Calculated properties

formula; symmetry; case; functional; remark; result
ordered RbI0.8Cl0.2; Immm, no. 71; -; r2SCAN+rVV10; -; effective mass of electrons 0.37 m0
Cs3Ac3PuO8; R-3m, no. 166; -; r2SCAN; -; magnitude of ms(Pu) with SOC 3.40 Bohr magnetons
La3BiS2; P-3m1, no. 164; -; r2SCAN+rVV10; -; "average La Bader charge 1.55 e; average Bi Bader charge -1.53 e; average S Bader charge -1.56 e"
rhombohedral RbYS2(0001)/rhombohedral Bi2Se3(0001) junction; -; -; r2SCAN+rVV10; -; "W_sep 0.29 J/m²; minimum interfacial distance 3.66 Å"
ThSi2; P6/mmm; -; r2SCAN; -; "mean atoms-in-molecules (AIM) basin volume for Th 22.5 Å3; mean atoms-in-molecules (AIM) basin volume for Si 19.4 Å3"
Cs2GeF6; Fm-3m, no. 225; p-type carriers; HSE06 with spin–orbit coupling; The holes are so heavy that they may hop rather than move in bands, which the calculation assumes; "maximum S²σ/τ at room temperature 1.3 ×10¹⁰ W/(m K² s); maximum S²σ/τ at 600 K 1.1 ×10¹⁰ W/(m K² s); maximum S²σ/τ at 900 K 1.7 ×10¹⁰ W/(m K² s)"
Sr2Au2Sn; C2/c; -; r2SCAN; -; "volume-specific absorption cross-section σ_abs/V of a small sphere in H₂O (400–700 nm) 29 μm²/μm³; volume-specific absorption cross-section σ_abs/V of a small sphere in H₂O (700–1350 nm) 5.7 μm²/μm³"
Ba2PdSn6; P-3m1; -; Ziman's formula (on r2SCAN's electron-phonon coupling, with PBEsol's spin-orbit correction); -; relative increase in electron-phonon resistivity with temperature at room temperature in r²SCAN (spin-orbit correction included, if any) 0.340 % per K